When the Co-Ni compound CoNi5 (P4/mmm) is calculated with DFT-HSE06, the net magnetic moment per f.u. is 5.80 μ_B. When LaRhS3 (lanthanum rhodium sulfide) (Pnma) is calculated with r2SCAN+rVV10, the net magnetic moment per f.u. is 0.00 μ_B. When cerium mononitride (Fm-3m) is calculated with vdW-DF2, the net magnetic moment per f.u. is 0.8 μ_B. When the Th-Ru-Al compound Th3Ru2Al4 (P-6) is calculated with DFT-r2SCAN, the net magnetic moment per f.u. is 0.00 μ_B. We ran DFT-PBE on Lu4Co2Ni11B4 (lutetium cobalt nickel boride) (Cmmm) (remark: another spin order may be lower) and found that its net magnetic moment per f.u. is 1.64 μ_B. When KMgSb (P4/nmm) is calculated with DFT-PBE, the net magnetic moment per f.u. is 0.00 μ_B. When the Hf-Ti-Zn compound HfTi3Zn8 (P3m1) is calculated with DFT-r2SCAN, the net magnetic moment per f.u. is 5.21 μ_B. When gallium(III) nitride (P4/nmm) is calculated with r2SCAN+rVV10, the net magnetic moment per f.u. is 0.00 μ_B. We ran PBE+U on K4CoNi3F12 (Im-3m) (remark: another spin order may be lower) and found that its net magnetic moment per f.u. is 1.0 μ_B. We ran DFT-r2SCAN on silicon dioxide (Cmc21) and found that its net magnetic moment per f.u. is 0.00 μ_B. We ran LDA+U on Pb2FeBiO6 (lead iron bismuth oxide) (Fm-3m) (remark: not the ground state) and found that its net magnetic moment per f.u. is 3.39 μ_B. When PbCdSe2 (P3m1) is calculated with r2SCAN+rVV10, the net magnetic moment per f.u. is 0.00 μ_B. We ran rVV10 on NbV2S6 (niobium vanadium sulfide) (P-31m) (remark: another spin order may be lower) and found that its net magnetic moment per f.u. is 1.78 μ_B. When Ti4CrMoCo2 (P4/mmm) is calculated with DFT-PBEsol, the net magnetic moment per f.u. is 0.35 μ_B. When C15 PuNi2 is calculated with DFT-r2SCAN (remark: other calculations of this phase find no net moment), the net magnetic moment per f.u. is 5.15 μ_B. When TlPd2Se3 (thallium palladium selenide) (P-3m1) is calculated with r2SCAN+rVV10, the net magnetic moment per f.u. is 0.00 μ_B. We ran r2SCAN+rVV10 on KHgScTe3 (potassium mercury scandium telluride) (R3m) and found that its net magnetic moment per f.u. is 0.00 μ_B. When the K-Au-Tl compound KAu3Tl4 (P4/mmm) is calculated with DFT-r2SCAN, the net magnetic moment per f.u. is 0.00 μ_B. We ran DFT-r2SCAN on KLi3Te2 (potassium lithium telluride) (P4/nmm) and found that its net magnetic moment per f.u. is 0.00 μ_B. When CaMgRh2O5 (calcium magnesium rhodium oxide) (Cmcm) is calculated with DFT-r2SCAN, the net magnetic moment per f.u. is 0.00 μ_B. When the Fe-Rh-Pt compound FeRh5Pt6 (Immm) is calculated with DFT-r2SCAN, the net magnetic moment per f.u. is 0.00 μ_B. When Li2CrCl4 (C2/c) is calculated with r2SCAN+U, the net magnetic moment per f.u. is 0.00 μ_B. When Ba2GaNbN4 (barium gallium niobium nitride) (C2/c) is calculated with DFT-HSE06, the net magnetic moment per f.u. is 0.00 μ_B. When the Nb-Co-Pt compound Nb2Co4Pt3 (P-3m1) is calculated with DFT-HSE06 (remark: another spin order may be lower), the net magnetic moment per f.u. is 7.47 μ_B. We ran r2SCAN+rVV10 on the V-Fe-Co compound V2FeCo (Fm-3m) and found that its net magnetic moment per f.u. is 2.8 μ_B. When SrCuVF6 (strontium copper vanadium fluoride) (P-31c) is calculated with DFT-r2SCAN (remark: another spin order may be lower), the net magnetic moment per f.u. is 2.01 μ_B. We ran DFT-r2SCAN on the Ti-V compound TiV (Pm-3m) and found that its net magnetic moment per f.u. is 0.00 μ_B. We ran DFT-r2SCAN on Li2BaMn4N4 (lithium barium manganese nitride) (I4/mmm) and found that its net magnetic moment per f.u. is 0.00 μ_B. We ran r2SCAN+rVV10 on Mo3As5 (P-4n2) and found that its net magnetic moment per f.u. is 0.00 μ_B. When Te3S5 (P-1) is calculated with r2SCAN+rVV10, the net magnetic moment per f.u. is 0.00 μ_B. We ran r2SCAN+rVV10 on Cu2InAlSe2S2 (P1) and found that its net magnetic moment per f.u. is 0.00 μ_B. When MoGeAs (Cm) is calculated with DFT-HSE06, the net magnetic moment per f.u. is 0.00 μ_B.